Calculated properties

Q: What does r2SCAN meta-GGA give for Pt₃Rh₂ [No. 139]?
A: The energy above hull is 4 meV/atom, the cohesive energy is 5.61 eV/atom, the states at Fermi level is 1.28 per eV per atom, the unenhanced Sommerfeld coefficient is 15.10 mJ/(mol K²), the density is 17.84 g/cm³ and the formation energy with spin-orbit coupling is -0.026 eV/atom.

Q: What does r2SCAN meta-GGA give for Cu₂PdSe₄Sn [No. 121]?
A: The energy above hull is 97 meV/atom, the cohesive energy is 3.43 eV/atom, the states at Fermi level is 0.69 per eV per atom, the unenhanced Sommerfeld coefficient is 12.96 mJ/(mol K²), the density is 6.02 g/cm³ and the formation energy with spin-orbit coupling is -0.270 eV/atom.

Q: What does r2SCAN meta-GGA give for Ni6Cu5Al [Immm]?
A: The energy above hull is 67 meV/atom, the cohesive energy is 4.32 eV/atom, the states at Fermi level is 0.62 per eV per atom, the unenhanced Sommerfeld coefficient is 17.5 mJ/(mol K²) and the density is 8.77 g/cm³.

Task: estimate the r2SCAN meta-GGA result for BMg₂Pd₂Pt₄ [No. 139].
Answer: energy above hull 0.0 meV/atom, cohesive energy 5.19 eV/atom, states at Fermi level 0.38 per eV per atom, unenhanced Sommerfeld coefficient 8.10 mJ/(mol K²), density 13.29 g/cm³ and formation energy with spin-orbit coupling -0.665 eV/atom

Task: estimate the r2SCAN+U+rVV10 result for Ag₂AuCl₆Mn [No. 1].
Answer: energy above hull 75 meV/atom, states at Fermi level 0.15 per eV per atom, unenhanced Sommerfeld coefficient 3.4 mJ/(mol K²), density 4.83 g/cm³ and formation energy with spin-orbit coupling -0.775 eV/atom

Task: estimate the r2SCAN meta-GGA result for Ni₈Pt₂Sn [No. 12].
Answer: energy above hull 70 meV/atom, cohesive energy 4.79 eV/atom, states at Fermi level 1.13 per eV per atom, unenhanced Sommerfeld coefficient 29.3 mJ/(mol K²), density 12.07 g/cm³ and formation energy with spin-orbit coupling -0.072 eV/atom

Task: estimate the r2SCAN+U result for Ca₃O₁₂PuTi₄ [No. 6].
Answer: energy above hull 0.0 meV/atom, states at Fermi level 0.18 per eV per atom, unenhanced Sommerfeld coefficient 8.6 mJ/(mol K²), density 5.45 g/cm³ and formation energy with spin-orbit coupling -3.441 eV/atom

Task: estimate the r2SCAN meta-GGA result for CaZr2H7 [I4mm].
Answer: energy above hull 0.0 meV/atom, cohesive energy 3.59 eV/atom, states at Fermi level 0.06 per eV per atom, unenhanced Sommerfeld coefficient 1.4 mJ/(mol K²) and density 4.19 g/cm³

Task: estimate the r2SCAN meta-GGA result for Re3Ge7 [Cmcm].
Answer: energy above hull 31 meV/atom, cohesive energy 4.95 eV/atom, states at Fermi level 0.16 per eV per atom, unenhanced Sommerfeld coefficient 3.7 mJ/(mol K²), density 10.98 g/cm³ and formation energy with spin-orbit coupling 0.058 eV/atom

Q: What does r2SCAN meta-GGA give for Au₈Mg₂Mn [No. 12]?
A: The energy above hull is 31 meV/atom, the cohesive energy is 3.44 eV/atom, the states at Fermi level is 0.26 per eV per atom, the unenhanced Sommerfeld coefficient is 6.8 mJ/(mol K²), the density is 14.72 g/cm³ and the formation energy with spin-orbit coupling is -0.355 eV/atom.

Q: What does r2SCAN meta-GGA give for Al₃Si₂Zr₃ [No. 189]?
A: The energy above hull is 71 meV/atom, the cohesive energy is 5.33 eV/atom, the states at Fermi level is 0.48 per eV per atom, the unenhanced Sommerfeld coefficient is 9.04 mJ/(mol K²) and the density is 4.80 g/cm³.

Task: estimate the r2SCAN meta-GGA result for GaPt₄Pu₂Si₃ [No. 115].
Answer: energy above hull 0.0 meV/atom, cohesive energy 5.63 eV/atom, states at Fermi level 0.70 per eV per atom, unenhanced Sommerfeld coefficient 16.6 mJ/(mol K²), density 13.28 g/cm³ and formation energy with spin-orbit coupling -1.005 eV/atom